r²SCAN gives Ag$_2$(NO$_3$)Cl in Pnma (remark: has imaginary modes) an ε$_{inf}$ of 3.75, a refractive index n of 1.94, a linear birefringence of 0.157, a below-bandgap Fresnel reflectance of 0.102, an electronic dipole polarizability of 11.9 Å³ per formula unit and a highest LO frequency of the IR-active modes of 1407 cm-1.